Cu2CrO5 (space group C2/c)
functional: a study of an altermagnet's splitting in HSE06 (with r2SCAN+U's k-mesh correction)
remark: from a coarse k-mesh
mean AM spin splitting at the HSE06 level: 0.055 eV